Computed values

Within r2SCAN with HSE06 band edges, a Se self-interstitial in orthorhombic Na2PtSe2 (sodium platinum selenide) (space group #36) (growth conditions giving the lowest defect formation energy) (remark: further charges may be stable) is found to have a formation energy with Fermi level in mid gap of 1.17 eV.